DFT results

Calculations on orthorhombic Pd13Ca3Sb2 in Cmmm with r2SCAN meta-GGA yield a net magnetic moment of 0.00 μB/formula unit.
Calculations on cubic IrTi3 in Fm-3m with DFT-LDA (remark: not the ground state) yield a total magnetic moment of 0.00 μB/formula unit.
With r²SCAN+D4, we obtain for monoclinic NbS2Cl2 in C2/m a net magnetic moment of 0.00 μB/formula unit.
Calculations on YBeAl2B in I4mm with r2SCAN meta-GGA yield a magnetic moment of 0.00 μB per formula unit.